| Compound | Symmetry | Functional | λep (r2SCAN) |
|---|---|---|---|
| Pd1 Pt2 Ta1 | I4/mmm | linear response in r2SCAN | 0.18 |